Simulation summary

When LuIn₃GaN₅ (space group R3m, no. 160) is calculated with PBEsol, the lowest Γ-point phonon frequency excluding acoustic modes (imaginary reported as negative) is 44.78 1/cm, the directionally averaged lattice thermal conductivity κL at room temperature is 38.01 W m-1 K-1, the κL perpendicular to c at room temperature is 45.34 W m-1 K-1 and the lattice thermal conductivity (κxx + κyy + κzz)/3 at room temperature with one isotope per element is 38.51 W m-1 K-1.